CuZn2Al (Pmm2) was studied in HSE12s, where its unit cell volume (Z = 1) equals 57.40 Å³.